{"compound": "KAg2NbBr8", "space_group": "P-1", "method": "r²SCAN with spin–orbit coupling", "valence spin splitting [meV]": 0.00, "valence spin splitting coefficient α [eV Å]": 0.00, "conduction spin splitting [meV]": 0.00, "conduction spin splitting coefficient α [eV Å]": 0.00}
{"compound": "AgNiSbS3", "space_group": "P212121", "method": "r²SCAN with spin–orbit coupling", "valence spin splitting [meV]": 15, "conduction spin splitting [meV]": 4}
{"compound": "Ba2InGaO5", "space_group": "Cmc2_1", "method": "r²SCAN with spin–orbit coupling", "valence spin splitting [meV]": 66, "conduction spin splitting [meV]": 0.00}
{"compound": "Rb2TeI2Br4", "space_group": "I4/m", "method": "r²SCAN with spin–orbit coupling", "valence spin splitting [meV]": 0.00, "valence spin splitting coefficient α [eV Å]": 0.00, "conduction spin splitting [meV]": 0.00, "conduction spin splitting coefficient α [eV Å]": 0.00}
{"compound": "β-Zn3(PO4)2", "space_group": "P21/c", "method": "r²SCAN with spin–orbit coupling", "valence spin splitting [meV]": 0.00, "valence spin splitting coefficient α [eV Å]": 0.00, "conduction spin splitting [meV]": 0.00, "conduction spin splitting coefficient α [eV Å]": 0.00}
{"compound": "LuWO4Cl", "space_group": "P-1", "method": "r²SCAN with spin–orbit coupling", "valence spin splitting [meV]": 0.00, "valence spin splitting coefficient α [eV Å]": 0.00, "conduction spin splitting [meV]": 0.00, "conduction spin splitting coefficient α [eV Å]": 0.00}
{"compound": "CaZnPF", "space_group": "P4/nmm", "method": "r²SCAN with spin–orbit coupling", "valence spin splitting [meV]": 0.00, "valence spin splitting coefficient α [eV Å]": 0.00, "conduction spin splitting [meV]": 0.00, "conduction spin splitting coefficient α [eV Å]": 0.00}
{"compound": "Rb2MgSnSe4", "space_group": "I-42m", "method": "r²SCAN with spin–orbit coupling", "valence spin splitting [meV]": 0.00, "conduction spin splitting [meV]": 0.00}
{"compound": "C6H9Cl3O3", "space_group": "P21", "method": "r²SCAN with spin–orbit coupling", "valence spin splitting [meV]": 9, "conduction spin splitting [meV]": 0.00}
{"compound": "CrAlP", "space_group": "I4mm", "method": "r²SCAN with spin–orbit coupling", "valence spin splitting [meV]": 0.00, "valence spin splitting coefficient α [eV Å]": 0.13, "conduction spin splitting [meV]": 50}
{"compound": "Ag3Bi7S12", "space_group": "C2/m", "method": "r²SCAN with spin–orbit coupling", "valence spin splitting [meV]": 0.00, "valence spin splitting coefficient α [eV Å]": 0.00, "conduction spin splitting [meV]": 0.00, "conduction spin splitting coefficient α [eV Å]": 0.00}
{"compound": "C14H10O6U", "space_group": "C2/m", "method": "r²SCAN with spin–orbit coupling", "valence spin splitting [meV]": 0.00, "valence spin splitting coefficient α [eV Å]": 0.00, "conduction spin splitting [meV]": 0.00, "conduction spin splitting coefficient α [eV Å]": 0.00}
{"compound": "Ra3In2O5Cl2", "space_group": "I4/mmm", "method": "r²SCAN with spin–orbit coupling", "valence spin splitting [meV]": 0.00, "valence spin splitting coefficient α [eV Å]": 0.00, "conduction spin splitting [meV]": 0.00, "conduction spin splitting coefficient α [eV Å]": 0.00}
{"compound": "KLiGeO3", "space_group": "Cmcm", "method": "r²SCAN with spin–orbit coupling", "valence spin splitting [meV]": 0.00, "valence spin splitting coefficient α [eV Å]": 0.00, "conduction spin splitting [meV]": 0.00, "conduction spin splitting coefficient α [eV Å]": 0.00}
{"compound": "KNaTe", "space_group": "Pnma", "method": "r²SCAN with spin–orbit coupling", "valence spin splitting [meV]": 0.00, "valence spin splitting coefficient α [eV Å]": 0.00, "conduction spin splitting [meV]": 0.00, "conduction spin splitting coefficient α [eV Å]": 0.00}
{"compound": "Cs3TlCl6", "space_group": "P2_1/c", "method": "r²SCAN with spin–orbit coupling", "valence spin splitting [meV]": 0.00, "valence spin splitting coefficient α [eV Å]": 0.00, "conduction spin splitting [meV]": 0.00, "conduction spin splitting coefficient α [eV Å]": 0.00}